Compound, Symmetry, Theory, Result
Ga₃Hf₃Nb₂, P6₃/mcm, r2SCAN, wavelength of the reflectance dip 740 nm; dip reflectivity R_dip 52 %
CuHfZn₁₁, C2/m, r2SCAN, elastic stiffness constant C44 89.8 GPa; elastic stiffness constant C55 72.3 GPa; elastic stiffness constant C66 69.8 GPa; elastic stiffness constant C15 1.5 GPa; elastic stiffness constant C25 0.3 GPa; elastic stiffness constant C35 -3.3 GPa